Computed values

According to r2SCANh, Cu2B6S3 (I4_122, #98) has a cell volume V (Z = 8) of 1101 Å³. According to DFT (r2SCAN), NiTi3S6 (nickel titanium sulfide) (R-3, #148) has a cell volume V (hexagonal axes, Z = 3) of 515.4 Å³.